Simulation summary

Q: What does DFT-PBEsol give for a neutral F vacancy (next to 1 Al and 1 Mg) in Na2MgAlF7 in Imma (44-atom cell)?
A: The net spin moment of the cell is 1 μB and the largest spin moment on one atom is 0.059 μB.

Q: What does MACE-MPA-0 (machine-learned potential) give for the Cu-Al compound Cu₂Al₃ in I4/mmm?
A: The formation energy is -0.12 eV per atom.

Q: What does DFT (r2SCAN) give for Pt₆SnSb (platinum tin antimonide) in P4/mmm?
A: The states at the Fermi level per eV per atom of its element (Pt 5d) is 0.33, the states at the Fermi level per eV per atom of its element (Sn 5s) is 0.037, the states at the Fermi level per eV per atom of its element (Sn 5p) is 0.22, the states at the Fermi level per eV per atom of its element (Sb 5s) is 0.071 and the states at the Fermi level per eV per atom of its element (Sb 5p) is 0.54.

Task: estimate the DFT-PBEsol result for Pt₅GaP (platinum gallium phosphide) in P4/mmm.
Answer: lowest optical phonon at the zone centre (negative if imaginary) 61.43 cm⁻¹

Q: What does r²SCAN+U give for F₅Li₅NiO in P4/mmm?
A: The nearest neighbours (Li–F) is 1.97 Å and the nearest neighbours (Ni–O) is 2.02 Å.

Q: What does r²SCAN+U give for Mg2CrSbO6 in P21/m?
A: The effective density of valence states at 300 K is 1.5e+20 per cm³, the distance to the next valence band of its spin is 0.15 eV and the distance to the valence top of the other spin is 1.21 eV.

Task: estimate the DFT (r2SCAN) result for CaYIn₄O₈ (calcium yttrium indium oxide) in R3m.
Answer: elastic constant (C11) 192 GPa, elastic constant (C12) 106 GPa, elastic constant (C13) 97.7 GPa, elastic constant (C33) 203 GPa, elastic constant (C44) 35.5 GPa and elastic constant (C14) 7.9 GPa

Task: estimate the DFT (r2SCAN) result for the La-Ni-Ga-Al compound La₂Ni₄GaAl in P-3m1.
Answer: mean Bader charge (La) 1.39 e, mean Bader charge (Ni) -1.00 e, mean Bader charge (Ga) -0.15 e and mean Bader charge (Al) 1.35 e

Task: estimate the hybrid DFT (HSE06) result for TlMnIn₄S₈ (thallium manganese indium sulfide) in R3m.
Answer: theoretical band gap 0.00 eV

Task: estimate the DFT (r2SCAN) result for Ba2Pd3P3 in Immm.
Answer: bulk modulus 88 GPa

Q: What does DFT (r2SCAN) give for Zr4MnNiAs2 in Pm?
A: The volume is 18.2 Å³ per atom.

Task: estimate the r²SCAN+rVV10 result for MgHgSe₂ (magnesium mercury selenide) in P-4m2.
Answer: nearest neighbours (Mg–Se) 2.56 Å and nearest neighbours (Hg–Se) 2.66 Å

Q: What does DFT-PBEsol give for MgSc2Ir in P4/mmm?
A: The lowest optical phonon at the zone centre (negative if imaginary) is 120.0 cm⁻¹.

Q: What does vdW-DF2 give for Pb₇Se₃Te₄ in R-3m (remark: doubtful)?
A: The electron effective mass is 0.14 electron masses.

Q: What does DFT (r2SCAN) give for Ca₅Ag₄Ge (calcium silver germanide) in P4/mmm?
A: The mean Bader basin volume (Ca) is 14.9 Å³, the mean Bader basin volume (Ag) is 34.5 Å³ and the mean Bader basin volume (Ge) is 35.1 Å³.

Q: What does DD-RSH-CAM give for F on S's site in anorpiment (As2S3) in P-1 (site 2i at 0.31 0.78 0.62)?
A: The transition level above valence band (+1/0) is 1.13 eV, the transition level below conduction band (+1/0) is 1.90 eV, the transition level above valence band (0/-1) is 1.81 eV and the transition level below conduction band (0/-1) is 1.23 eV.

Task: estimate the DFT (r2SCAN) result for Ba2Pt6SnB in R-3m.
Answer: formation energy -0.71 eV per atom

Q: What does r²SCAN+rVV10 give for BiSe₂Sn₄Te in P2/m?
A: The width of hyperbolic range is 0.00 eV and the mean interband ε2 from 800 to 2500 nm is 35.

Q: What does DFT (r2SCAN) give for PdAg2Zn4 in P2/m?
A: The electrons per atom (filled shells, Pd 4d) is 9.6, the band centre from the Fermi level (filled shells, Pd 4d) is -3.03 eV, the electrons per atom (filled shells, Ag 4d) is 9.9, the band centre from the Fermi level (filled shells, Ag 4d) is -5.10 eV, the electrons per atom (filled shells, Zn 3d) is 10 and the band centre from the Fermi level (filled shells, Zn 3d) is -7.65 eV.

Q: What does DFT (r2SCAN) give for the Mg-Pd-Al compound MgPd₃Al₆ in P2₁/m?
A: The absorption of a small sphere in water (400 to 700 nm) is 14 μm²/μm³ and the absorption of a small sphere in water (700 to 1350 nm) is 5.2 μm²/μm³.

Q: What does r²SCAN+SOC give for hole carriers in O₃PdS in P2₁/m (remark: The undoped crystal's own electrons and holes change the coefficient by 10 μV/K or more up to 10¹⁹ per cm³ at 900 K, and the second set's often at heavier doping and lower temperature too. Those values hang on the gap, and on giving electrons and holes the same relaxation time. r2SCAN usually makes a gap too narrow. HSE06 gives these bands a gap of 2.38 eV)?
A: The highest power factor over relaxation time (300 K) is 12 ×10¹⁰ W/(m K² s), the highest power factor over relaxation time (600 K) is 26 ×10¹⁰ W/(m K² s) and the highest power factor over relaxation time (900 K) is 33 ×10¹⁰ W/(m K² s).

Q: What does HSE06+SOC give for electron carriers in CaO₈S₂Zn in C2/m?
A: The highest power factor over relaxation time (300 K) is 3.0 ×10¹⁰ W/(m K² s), the highest power factor over relaxation time (600 K) is 8.3 ×10¹⁰ W/(m K² s) and the highest power factor over relaxation time (900 K) is 15 ×10¹⁰ W/(m K² s).

Q: What does MS0 give for AgBrHI in Pm (remark: doubtful: the gap is so narrow that the bands may be inverted)?
A: The electron effective mass is 0.42 electron masses.

Q: What does r²SCAN shifted to the HSE06 gap give for Gd₃BiO₇ (gadolinium bismuth oxide) in Cmcm?
A: The onset of direct absorption at 1 per μm is 3.06 eV, the theoretical onset above band gap is 0.35 eV, the onset of direct absorption at 10 per μm is 3.70 eV, the direct absorption at 589 nm is 0.00 per μm and the efficiency of an ideal solar cell 0.5 μm thick by direct absorption is 3.5 %.